phonons at Γ and the response to a field (r2SCAN+rVV10) gives CuCdAuSiTe4 (I-4, #82) a static permittivity, as AMSET was given it of 15.4 and a polar phonon's effective energy of 12 meV.
r2SCAN+rVV10 gives Rh2Pt7 (C2/m, #12) a net magnetic moment of 0.49 μB per atom.
DFT (r2SCAN) predicts that Pd5Cu2Au5 (C2/m, #12) has a permittivity at 633 nm (ε1) of -8.6 and a permittivity at 633 nm (ε2) of 17.
DFT (r2SCAN) gives Rb4LiCd3F12 (Im-3m, #229) a nearest neighbours (Cd–F) of 2.16 Å, a nearest neighbours (Li–F) of 2.16 Å and a nearest neighbours (Rb–F) of 3.06 Å.